At the r2SCAN+D3(BJ) level, ordered SnS₁.₂₅Te₀.₇₅ in P3m1 shows a cell volume (12 atoms) of 315.4 Å³ and a volume per atom of 26.28 Å³.